At the r2SCAN level, Y4FeB14 (P4/mnc) shows a Bader partial charge averaged over Y sites of 1.79 e, a Bader partial charge averaged over Fe sites of 0.13 e and a Bader partial charge averaged over B sites of -0.52 e. At the r2SCAN+rVV10 level, the lithium lanthanum telluride Li3LaTe3 (R-3, no. 148) shows a Bader partial charge averaged over Li sites of 0.88 e, a Bader partial charge averaged over La sites of 1.75 e and a Bader partial charge averaged over Te sites of -1.46 e. At the r2SCAN+rVV10 level, the sodium thallium bromide NaTl5Br6 (C2/m, no. 12) shows a Bader partial charge averaged over Na sites of 0.88 e, a Bader partial charge averaged over Tl sites of 0.67 e and a Bader partial charge averaged over Br sites of -0.70 e. According to r2SCAN, La2B3Cl (P-6m2, no. 187) has a Bader partial charge averaged over La sites of 1.39 e, a Bader partial charge averaged over B sites of -0.63 e and a Bader partial charge averaged over Cl sites of -0.90 e. According to r2SCAN+rVV10, the potassium bismuth neptunium sulfide K3Bi2NpS6 (C2/m, no. 12) has a Bader partial charge averaged over K sites of 0.80 e, a Bader partial charge averaged over Bi sites of 1.37 e, a Bader partial charge averaged over Np sites of 1.89 e and a Bader partial charge averaged over S sites of -1.17 e. According to r2SCAN, RuZnSn intermetallic (I4/mmm, no. 139) has a Bader partial charge averaged over Ru sites of -0.66 e, a Bader partial charge averaged over Zn sites of 0.19 e and a Bader partial charge averaged over Sn sites of 0.47 e. According to r2SCAN, CaAlSn2 intermetallic (I4/mmm, no. 139) has a Bader partial charge averaged over Ca sites of 1.38 e, a Bader partial charge averaged over Al sites of 0.85 e and a Bader partial charge averaged over Sn sites of -1.11 e. At the r2SCAN level, SrBi7Ti6O24 (P1) shows a Bader partial charge averaged over Sr sites of 1.64 e, a Bader partial charge averaged over Bi sites of 2.01 e, a Bader partial charge averaged over Ti sites of 2.31 e and a Bader partial charge averaged over O sites of -1.23 e. According to r2SCAN, MgCoAl4 intermetallic (Pmma, no. 51) has a Bader partial charge averaged over Mg sites of 1.56 e, a Bader partial charge averaged over Co sites of -4.82 e and a Bader partial charge averaged over Al sites of 0.82 e. At the r2SCAN+rVV10 level, C7H16N2O4 (P21, no. 4) shows a Bader partial charge averaged over C sites of 0.62 e, a Bader partial charge averaged over H sites of 0.20 e, a Bader partial charge averaged over O sites of -1.27 e and a Bader partial charge averaged over N sites of -1.24 e. At the r2SCAN level, LaFe6Ga6 intermetallic (Immm, no. 71) shows a Bader partial charge averaged over La sites of 1.33 e, a Bader partial charge averaged over Fe sites of -0.05 e and a Bader partial charge averaged over Ga sites of -0.17 e. According to r2SCAN, brannerite-type ZnV2O6 (C2/m) has a Bader partial charge averaged over Zn sites of 1.46 e, a Bader partial charge averaged over V sites of 2.32 e and a Bader partial charge averaged over O sites of -1.02 e. At the r2SCAN+rVV10 level, C22H18Ag4N4O8 (P-1, no. 2) shows a Bader partial charge averaged over Ag sites of 0.69 e, a Bader partial charge averaged over C sites of 0.49 e, a Bader partial charge averaged over O sites of -1.25 e, a Bader partial charge averaged over N sites of -1.28 e and a Bader partial charge averaged over H sites of 0.08 e. At the r2SCAN+rVV10 level, the cesium lithium aluminum phosphide Cs2LiAlP2 (Ibam, no. 72) shows a Bader partial charge averaged over Cs sites of 0.69 e, a Bader partial charge averaged over Li sites of 0.87 e, a Bader partial charge averaged over Al sites of 2.11 e and a Bader partial charge averaged over P sites of -2.18 e. At the r2SCAN+rVV10 level, the cesium thallium telluride CsTlTe2 (I4/mcm, no. 140) shows a Bader partial charge averaged over Cs sites of 0.75 e, a Bader partial charge averaged over Tl sites of 0.47 e and a Bader partial charge averaged over Te sites of -0.61 e. At the r2SCAN level, Mg2RhPd intermetallic (P4/mmm, no. 123) shows a Bader partial charge averaged over Mg sites of 1.58 e, a Bader partial charge averaged over Rh sites of -1.70 e and a Bader partial charge averaged over Pd sites of -1.47 e. According to r2SCAN, the barium beryllium uranium nitride BaBeUN3 (P21/m, no. 11) has a Bader partial charge averaged over Ba sites of 1.44 e, a Bader partial charge averaged over Be sites of 1.70 e, a Bader partial charge averaged over U sites of 2.37 e and a Bader partial charge averaged over N sites of -1.84 e. According to r2SCAN, Sr3Rh2Zn3 intermetallic (Pnma, no. 62) has a Bader partial charge averaged over Sr sites of 1.28 e, a Bader partial charge averaged over Rh sites of -1.34 e and a Bader partial charge averaged over Zn sites of -0.39 e. At the r2SCAN level, RuOF (P21/c) shows a Bader partial charge averaged over Ru sites of 1.58 e, a Bader partial charge averaged over O sites of -0.90 e and a Bader partial charge averaged over F sites of -0.69 e. According to r2SCAN+rVV10, CsKGeSeS2 (C2/m, no. 12) has a Bader partial charge averaged over Cs sites of 0.81 e, a Bader partial charge averaged over K sites of 0.83 e, a Bader partial charge averaged over Ge sites of 1.30 e, a Bader partial charge averaged over Se sites of -0.93 e and a Bader partial charge averaged over S sites of -1.01 e. At the r2SCAN level, YAgOSe (P4/nmm, no. 129) shows a Bader partial charge averaged over Ag sites of 0.26 e, a Bader partial charge averaged over Y sites of 2.17 e, a Bader partial charge averaged over O sites of -1.42 e and a Bader partial charge averaged over Se sites of -1.01 e. At the r2SCAN+U level, CsCrPuCl6 (C2) shows a Bader partial charge averaged over Cs sites of 0.91 e, a Bader partial charge averaged over Cr sites of 1.40 e, a Bader partial charge averaged over Pu sites of 2.06 e and a Bader partial charge averaged over Cl sites of -0.73 e. According to r2SCAN, YMg5Ir2 intermetallic (Immm, no. 71) has a Bader partial charge averaged over Y sites of 1.72 e, a Bader partial charge averaged over Mg sites of 1.36 e and a Bader partial charge averaged over Ir sites of -4.25 e. According to r2SCAN, ScCo2Al (Fm-3m) has a Bader partial charge averaged over Sc sites of 1.45 e, a Bader partial charge averaged over Co sites of -1.43 e and a Bader partial charge averaged over Al sites of 1.41 e. At the r2SCAN level, La5Pd2Bi (I4/mcm) shows a Bader partial charge averaged over La sites of 1.09 e, a Bader partial charge averaged over Pd sites of -1.83 e and a Bader partial charge averaged over Bi sites of -1.78 e. At the r2SCAN level, RuSb2O6 (P42/mnm, no. 136) shows a Bader partial charge averaged over Ru sites of 1.40 e, a Bader partial charge averaged over Sb sites of 2.94 e and a Bader partial charge averaged over O sites of -1.21 e. According to r2SCAN+rVV10, AsCl3 (P212121) has a Bader partial charge averaged over As sites of 1.38 e and a Bader partial charge averaged over Cl sites of -0.46 e. At the r2SCAN level, the hafnium cobalt ruthenium boride Hf2CoRu5B2 (P4/mbm, no. 127) shows a Bader partial charge averaged over Hf sites of 1.74 e, a Bader partial charge averaged over Co sites of 0.17 e, a Bader partial charge averaged over Ru sites of -0.58 e and a Bader partial charge averaged over B sites of -0.38 e. According to r2SCAN, the calcium manganese germanide CaMn2Ge2 (I4/mmm, no. 139) has a Bader partial charge averaged over Ca sites of 1.41 e, a Bader partial charge averaged over Mn sites of 0.46 e and a Bader partial charge averaged over Ge sites of -1.16 e. According to r2SCAN, Ca3Rh4Sn2 intermetallic (C2/m, no. 12) has a Bader partial charge averaged over Ca sites of 1.38 e, a Bader partial charge averaged over Rh sites of -1.05 e and a Bader partial charge averaged over Sn sites of 0.03 e. According to r2SCAN, Co2NiPt8 (C2/m) has a Bader partial charge averaged over Co sites of 0.69 e, a Bader partial charge averaged over Ni sites of 0.52 e and a Bader partial charge averaged over Pt sites of -0.24 e. At the r2SCAN+rVV10 level, RaRuCl6 (C2/c) shows a Bader partial charge averaged over Ra sites of 1.66 e, a Bader partial charge averaged over Ru sites of 1.41 e and a Bader partial charge averaged over Cl sites of -0.51 e.